RbCO2F in P21/m by r²SCAN with spin–orbit coupling → Eg (r2SCAN+SOC) 5.80 eV
palladium aluminum silicide (Pd8Al2Si) in C2/m by r2SCAN → plasma energy ħω_p 4.14 eV, RMS Fermi velocity 5.59 ×10⁵ m/s, ρ0λ product 16.8 ×10⁻¹⁶ Ω m², minimum plasma energy ħω_p 3.74 eV, ħω_p (max) 4.52 eV, resistivity scaling figure of merit ρλ for the best axis 14.0 ×10⁻¹⁶ Ω m²